Simulation summary

Calculations on Sb substituting for Zn (site 2 of 2) in ZnAs2 (space group P21/c) (1 in 8) with PET-MAD-S 1.6+D3(BJ) (machine-learned potential) yield a substitution energy E$_{sub}$ of 2.3 eV.